First-principles data

AsTeCl, sheet / LDA / mean in-plane stiffness (2D Young's modulus) 44.95 N/m